Simulation summary

## Li3MgW2Pd18 [I4mm]
DFT-PBEsol results
unit cell volume (48 atoms): 690.7 Å³

## Ta2MoRu8Ni [P3m1]
PET-OMat-S (machine-learned potential) results
unit cell volume: 177.8 Å³
number of formula units Z: 1

## KBaBiO4 [I4mm]
r2SCAN+rVV10 results
unit cell volume (Z = 2): 237.0 Å³

## Au2CdGeTe4 [No. 82]
DFT (r2SCAN) results
unit cell volume: 505.7 Å³
number of formula units Z: 2

## BaHo2O4 [No. 62]
DFT (r2SCAN) results
unit cell volume (28 atoms): 429.5 Å³

## Ba2SSeTe2 [No. 1]
DFT-PBEsol results
unit cell volume: 210.3 Å³
number of formula units Z: 1
volume per atom: 35.04 Å³

## Hf2Te2W [No. 139]
r2SCAN+rVV10 results
unit cell volume (Z = 2): 231.5 Å³

## AsGa3InP3 [No. 8]
MACE-MPA-0 (machine-learned potential) results
unit cell volume: 366.8 Å³
number of formula units Z: 2
volume per atom: 22.93 Å³

## CaNa2O4U [No. 10]
r2SCAN+U results
unit cell volume (Z = 1): 114.4 Å³

## alpha-PbO2-type F2Mg
DFT (r2SCAN) results
unit cell volume: 128.4 Å³
number of formula units Z: 4

## MoSeTe [No. 164]
vdW-DF-cx results
unit cell volume (6 atoms): 137.6 Å³

## Bi4CaFr4RaSr2 [No. 31]
r2SCAN+rVV10 results
unit cell volume (24 atoms): 1122 Å³

## TaRhFe [P63/mmc]
PET-OMat-S (machine-learned potential) results
unit cell volume: 84.16 Å³
number of formula units Z: 2

## Ni6SbSn [No. 187]
optPBE-vdW results
unit cell volume (8 atoms): 105.4 Å³

## Br2PdS6 [No. 2]
rev-vdW-DF2 results
unit cell volume: 210.8 Å³
number of formula units Z: 1

## K2PtS2 [No. 36]
N12 results
unit cell volume: 489.6 Å³
number of formula units Z: 4

## Ti2TaNbC3 [Cm]
DFT-PBEsol results
unit cell volume: 164.4 Å³
number of atoms in the cell: 14

## HfS6Zr2 [No. 148]
PET-OMat-S+D3(BJ) (machine-learned potential) results
unit cell volume (hexagonal axes, Z = 3): 586.2 Å³

## SrAl2H2 [P-3m1]
hybrid DFT (HSE06) results
unit cell volume: 83.44 Å³
number of atoms in the cell: 5

## bcc Sc
DFT-PBEsol results
unit cell volume: 47.75 Å³
number of atoms in the cell: 2
volume per atom: 23.87 Å³

## Al8CoLa2 [No. 123]
DFT (r2SCAN) results
unit cell volume: 216.3 Å³
number of atoms in the cell: 11
volume per atom: 19.66 Å³

## AlGaSb2 [No. 160]
DFT-PBEsol results
unit cell volume (hexagonal axes): 346.2 Å³
number of formula units Z: 3
volume per atom: 28.85 Å³

## CaIn2Sn8Sr [No. 12]
HISS results
unit cell volume: 687.6 Å³
number of formula units Z: 2

## full-Heusler Co2MnSb
DFT-PBE results
unit cell volume (Z = 4): 217.9 Å³

## AgSbSe2 [No. 166]
SevenNet-0 (machine-learned potential) results
unit cell volume (hexagonal axes): 292.0 Å³
number of formula units Z: 3
volume per atom: 24.33 Å³

## Rb4H4TeSSe2 [Cm]
DFT (r2SCAN) results
unit cell volume (24 atoms): 725.9 Å³

## Co5Pt4 [No. 139]
DFT (r2SCAN) results
unit cell volume: 234.4 Å³
number of atoms in the cell: 18
volume per atom: 13.02 Å³

## AlBN2 [No. 156]
DFT-PBE results
unit cell volume: 33.39 Å³
number of formula units Z: 1

## Al2CuNi [No. 160]
EAM (force field) results
remark: doubtful: it relaxed to a cell whose proportions differ from the given one's by over 8%
unit cell volume (hexagonal axes, 12 atoms): 169.3 Å³

## zinc-blende HgSe [No. 216]
DFT-PBE results
unit cell volume: 245.0 Å³
number of atoms in the cell: 8
volume per atom: 30.62 Å³

## BaNiSn3 [No. 107]
r2SCAN+SOC results
unit cell volume: 256.1 Å³
number of atoms in the cell: 10

## Rh2Sc3Y2 [No. 12]
DFT (r2SCAN) results
unit cell volume: 322.1 Å³
number of atoms in the cell: 14
volume per atom: 23.01 Å³